DFT results

Se (elemental selenium) (P3121) / PBE+D3(BJ) / volume of the conventional unit cell (3 atoms) 73.33 Å³
MgCd3Ti4N8 (P1) / DFT-HSE06 / unit cell volume (16 atoms) 215.8 Å³
BaSr3Sb2O (I4mm) / DFT-r2SCAN / volume of the unit cell 449.5 Å³ / number of formula units Z 2
face-centered cubic metallic silver / DFT-PBEsol / unit cell volume 66.60 Å³ / number of atoms in the cell 4 / volume per atom 16.65 Å³